First-principles data

Ca2Cu4AlGe3 (P-4m2); r2SCAN meta-GGA; imaginary dielectric function ε$_{2}$ (interband only) at 3 eV: 9.5; imaginary dielectric function ε$_{2}$ (interband only) at 5 eV: 7.1
In$_{2}$PtY (Cmcm); r2SCAN meta-GGA; calculated bandgap: 0.0 eV